DFT results

| Formula | Space group | Theory | Remark | Result |
|---|---|---|---|---|
| Au6GaAl2 | C2/c | r2SCAN meta-GGA | - | states at the Fermi level per eV per atom of its element (Au 5d) 0.081; states at the Fermi level per eV per atom of its element (Ga 4s) 0.10; states at the Fermi level per eV per atom of its element (Ga 4p) 0.40; states at the Fermi level per eV per atom of its element (Al 3p) 0.38 |
| amorphous silicon boron oxynitride (B/(Si+B) = 0.15, N/(N+O) = 0.06) | - | r2SCAN meta-GGA | a learned potential made the glass | static dielectric constant 3.986 |